Computed values

CuCd2GaS4 (copper cadmium gallium sulfide) in I-42m, no. 121 | HSE | unit-cell volume 353.9 Å³ | number of atoms in the cell 16 | volume per atom 22.12 Å³
BaSrLa2F10 (barium strontium lanthanum fluoride) in C2, no. 5 | r²SCAN+SOC | volume of the conventional unit cell 442.0 Å³ | number of formula units Z 2